## Cu2Fe3S3 in I-4m2, double counting: fixed, bands: pbesol, kelvin: 600
PBEsol+DMFT at 600 K with a fixed double counting, paramagnetic results
Eg (DMFT, paramagnetic): 0.0 eV
maximum single-axis long-lived local moment of the paramagnetic phase from DMFT: 2.78 μB
largest instantaneous local magnetic moment along one axis from DMFT: 2.90 μB

## ThFe2GeC in P63/mmc
PBEsol+DMFT at 600 K with a fixed double counting, paramagnetic results
Eg (DMFT, paramagnetic): 0.0 eV
effective mass enhancement from dynamical mean-field theory: 1.70
DMFT electronic specific heat coefficient per formula unit: 18.2 mJ/(mol K²)
largest instantaneous local magnetic moment along one axis from DMFT: 1.96 μB
maximum single-axis long-lived local moment of the paramagnetic phase from DMFT: 0.60 μB

## orthorhombic Be1 Fe1 Mo1 in Imma, double counting: fixed, bands: r2scan, kelvin: 600
r2SCAN+DMFT at 600 K with a fixed double counting, paramagnetic results
Eg (DMFT, paramagnetic): 0.0 eV
maximum single-axis long-lived local moment of the paramagnetic phase from DMFT: 0.89 μB
largest instantaneous local magnetic moment along one axis from DMFT: 1.91 μB

## trigonal Al2 Nb1 Ti3 in P-3m1
PBEsol+DMFT at 600 K with a fixed double counting, paramagnetic results
Eg (DMFT, paramagnetic): 0.0 eV
effective mass enhancement from dynamical mean-field theory: 1.20
DMFT electronic specific heat coefficient per formula unit: 19.4 mJ/(mol K²)
largest instantaneous local magnetic moment along one axis from DMFT: 1.73 μB
maximum single-axis long-lived local moment of the paramagnetic phase from DMFT: 0.25 μB